DFT-r2SCAN run on Nd2S3O12 [C2/c, no. 15] finished: conventional cell volume (68 atoms) = 958.1 Å³, volume per atom = 14.09 Å³
revPBE run on AuTeI [P21/c, no. 14] (remark: it relaxed far from the starting structure) finished: conventional cell volume = 614.9 Å³, number of formula units Z = 4
DFT-r2SCAN run on AlYLa2C [P4/mmm, no. 123] finished: conventional cell volume = 134.3 Å³, number of formula units Z = 1, volume per atom = 26.86 Å³
PET-OMat-S (machine-learned potential) run on ordered In0.5Ga0.25Sc0.25N [Amm2, no. 38] finished: conventional cell volume (16 atoms) = 233.9 Å³
DFT-r2SCAN run on RbN [C2/m, no. 12] finished: conventional cell volume (Z = 16) = 1195 Å³
SevenNet-0+D3(BJ) (machine-learned potential) run on Pb2ScLiO6 [R3, no. 146] finished: conventional cell volume (hexagonal axes, Z = 3) = 379.3 Å³
DFT-r2SCAN run on ReAlBi2O8 [Pm, no. 6] finished: conventional cell volume (Z = 1) = 180.6 Å³, volume per atom = 15.05 Å³
Vashishta (force field) run on high quartz (SiO2) finished: conventional cell volume = 119.9 Å³, number of formula units Z = 3
r2SCAN+U run on Sn2Ti3Mn3Li4O16 [Cm, no. 8] finished: conventional cell volume = 602.0 Å³, number of atoms in the cell = 56
DFT (LDA) run on Rh2KP2 [I4/mmm, no. 139] finished: conventional cell volume (Z = 2) = 186.7 Å³
PET-OMAD-S (machine-learned potential) run on SnSiP2 [I-42d] finished: conventional cell volume (16 atoms) = 337.7 Å³
DFT-PBEsol run on Hf5Ge3 [P63/mcm, no. 193] finished: conventional cell volume = 297.1 Å³, number of formula units Z = 2